Calculated properties

Within SevenNet-0 (machine-learned potential), BeZnGe₂N₄ (Ama2) is found to have a V/N of 10.6 Å³/atom.
Within r2SCAN, InPaO₄ (I4₁/a) is found to have a V/N of 12.8 Å³/atom.
Within r2SCAN, Mg₃Pt₅B (Pmc2₁) is found to have a V/N of 14.7 Å³/atom.
RbAlTe₂ (I4/mcm) was studied in r2SCAN, where its V/N equals 34.9 Å³/atom.